First-principles data

According to BEEF-vdW, Sr2CdSeO6 in Fm-3m has a volume of the conventional unit cell (40 atoms) of 538.7 Å³.

According to PBEsol+U, MgLuNi2P2 in P-3m1 has a volume of the conventional unit cell of 89.53 Å³ and a number of formula units Z of 1.

According to SevenNet-0 (machine-learned potential), AgLi2InF6 in R3 has a cell volume (hexagonal axes) of 396.4 Å³ and a number of atoms in the cell of 30.

According to GGA-PBEsol, In6BP5As2 in I4mm has a unit cell volume (28 atoms) of 572.3 Å³.

At the PET-OMAD-S (machine-learned potential) level, Zr3Si2Ge in C2/c shows a unit cell volume of 423.1 Å³ and a number of atoms in the cell of 24.

According to MACE-MPA-0 (machine-learned potential), Sn2PbSi5 in Cm has a volume of the conventional unit cell of 418.1 Å³, a number of formula units Z of 2 and a volume per atom of 26.13 Å³.

At the r2SCAN meta-GGA level, La8Sc3Al4HfO24 in P4/m shows a unit-cell volume (Z = 1) of 483.6 Å³.

At the r2SCAN meta-GGA level, Pt5AlSb in P4/mmm shows a conventional cell volume of 116.8 Å³, a number of formula units Z of 1 and a volume per atom of 16.68 Å³.

At the rev-vdW-DF2 level, ScAl3B2N6 in P3m1 shows a unit-cell volume of 115.6 Å³ and a number of formula units Z of 1.

According to rVV10, C2N2Se4 in P21/c has a unit cell volume (Z = 4) of 766.0 Å³.

According to r2SCAN meta-GGA, Pd5RuTe4 in C2 has a cell volume (Z = 2) of 425.6 Å³.

At the HSE06 hybrid DFT level, Ag3Al2GaS6 in P31m shows a unit cell volume (12 atoms) of 222.3 Å³.

At the SevenNet-l3i5 (machine-learned potential) level, Cu4AlGa3O8 in P-3m1 shows a unit cell volume of 176.8 Å³, a number of atoms in the cell of 16 and a volume per atom of 11.05 Å³.

According to r²SCAN+rVV10, LuCuZn2Te4 in R3m has a conventional cell volume (hexagonal axes) of 674.9 Å³, a number of atoms in the cell of 24 and a volume per atom of 28.12 Å³.

At the r2SCAN meta-GGA level, Cd6S3Se2Te in P-4m2 shows a volume of the conventional unit cell (12 atoms) of 336.4 Å³.

At the PET-OMat-S+D3(BJ) (machine-learned potential) level, Na6CrFeSi2C2O14 in Pm (remark: not the ground state) shows a volume of the unit cell of 303.4 Å³ and a number of formula units Z of 1.

According to GGA-PBE, MgCdIn4Te8 in F-43m has a unit-cell volume of 1918 Å³ and a number of atoms in the cell of 56.

At the MACE-MPA-0 (machine-learned potential) level, HfZr3S4O4 in Cmmm shows a conventional cell volume of 414.9 Å³, a number of atoms in the cell of 24 and a volume per atom of 17.29 Å³.

At the GGA-PBEsol level, CoRh2Al2 in I4/mmm shows a volume of the unit cell of 132.4 Å³ and a number of atoms in the cell of 10.

According to GGA-PBEsol, AlInO3 in C2/m has a volume of the unit cell (20 atoms) of 236.8 Å³ and a volume per atom of 11.84 Å³.

According to r²SCAN+rVV10, Sr3NiAs2 in Pnma has a unit cell volume of 633.1 Å³ and a number of atoms in the cell of 24.

According to SCAN+rVV10, ZrVAs in Fmmm has a conventional cell volume of 394.2 Å³ and a number of formula units Z of 8.

According to DFT-LDA, monteponite (CdO) has a unit-cell volume (8 atoms) of 99.33 Å³.

At the AM05 level, CuAu-I-type Ga2SbAs shows a cell volume of 102.9 Å³, a number of formula units Z of 1 and a volume per atom of 25.73 Å³.

According to rVV10, ErOF in R-3m has a unit-cell volume (hexagonal axes, Z = 6) of 239.5 Å³ and a volume per atom of 13.31 Å³.

According to r2SCAN meta-GGA, LaGaWO6 in P21/c has a cell volume of 465.8 Å³ and a number of atoms in the cell of 36.

According to PET-MAD-S 1.6 (machine-learned potential), WSe3 in P6/mmm has a unit cell volume (12 atoms) of 374.3 Å³.

According to revPBE, CsSbSe2 in P21/c has a volume of the unit cell (Z = 4) of 671.5 Å³ and a volume per atom of 41.97 Å³.

At the r²SCAN+rVV10 level, KAuCl3 in C2/m shows a unit cell volume (Z = 4) of 544.4 Å³.

At the SCAN+rVV10 level, NbO2 in Fmm2 shows a unit cell volume of 148.4 Å³ and a number of atoms in the cell of 12.

According to r²SCAN+rVV10, Nb2SeI6 in Cc has a unit cell volume (Z = 4) of 1315 Å³.

According to BLYP+D3, K3Rb3H4Br2 in C2 has a unit cell volume of 774.2 Å³, a number of formula units Z of 2 and a volume per atom of 32.26 Å³.